Simulation summary

crystal; symmetry; functional; density ρ [g/cm^3]; cohesion energy [eV/atom]
ZnIn2SnN4; I-42m; r²SCAN; 6.71; 3.66